Calculated properties

r2SCAN gives Ag2 Al2 S1 Se3 [C2] (at a temperature of 300 K) a frequency at 50% cumulative lattice thermal conductivity of 35 cm^-1 and a frequency at 90% cumulative lattice thermal conductivity of 246 cm^-1.

r2SCAN predicts that Ca1 S4 Y2 [Pnma] (at a temperature of 600 K) has a frequency at 50% cumulative lattice thermal conductivity of 55 cm^-1 and a frequency at 90% cumulative lattice thermal conductivity of 142 cm^-1.